Calculated properties

Calculations on V5CrMn6 in Immm with DFT (PBEsol) yield a unit cell volume (24 atoms) of 273.6 Å³ and a volume per atom of 11.40 Å³.
Calculations on Ta9Sn3N4 in P63/mcm with DFT (PBEsol) yield a unit cell volume (Z = 4) of 1005 Å³ and a volume per atom of 15.70 Å³.
With PET-OMAD-S (machine-learned potential), we obtain for Zr4In2BO in P-3m1 a unit cell volume (8 atoms) of 144.3 Å³.
Calculations on NaCu23Ta8Se32 in P-42m with r²SCANh yield a unit cell volume (Z = 1) of 1506 Å³.
Calculations on anhydrous zinc sulfate (ZnSO4) in I-4 with DFT (PBEsol) yield a unit cell volume of 181.9 Å³ and a number of formula units Z of 2.
With vdW-DF-C09, we obtain for RbKLi2Se2 in P4mm a unit cell volume of 148.9 Å³ and a number of atoms in the cell of 6.
Calculations on Mn3CoF8 in P-4 with PBE+U yield a unit cell volume (Z = 1) of 144.2 Å³ and a volume per atom of 12.02 Å³.
Calculations on Zn5S4Se in I-4m2 with LAK (remark: doubtful: the cell isn't fully relaxed) yield a unit cell volume (20 atoms) of 420.3 Å³.
Calculations on Rb4Co3O8 in P-4 with r²SCAN+U yield a unit cell volume of 261.9 Å³ and a number of atoms in the cell of 15.
Calculations on GaB7N4P4 in Pmm2 with PET-MAD-S 1.6+D3(BJ) (machine-learned potential) yield a unit cell volume (Z = 1) of 202.5 Å³.
With DFT (r2SCAN), we obtain for CrP2 in Cmc21 a unit cell volume (Z = 4) of 153.4 Å³ and a volume per atom of 12.78 Å³.
Calculations on Ti3MoC4 in C2/m with PET-OMat-S (machine-learned potential) yield a unit cell volume (16 atoms) of 162.8 Å³.
Calculations on Cs2NiO3 in Cmcm with DFT (r2SCAN) yield a unit cell volume (Z = 4) of 525.8 Å³.
With DFT (LDA), we obtain for 1T-nickel ditelluride a unit cell volume of 64.22 Å³ and a number of formula units Z of 1.
With DFT (r2SCAN), we obtain for YPaAl2C3 in Pmn21 a unit cell volume of 201.9 Å³ and a number of atoms in the cell of 14.
Calculations on SnBi3 in Pmm2 with hybrid DFT (HSE06) yield a unit cell volume of 129.3 Å³, a number of formula units Z of 1 and a volume per atom of 32.33 Å³.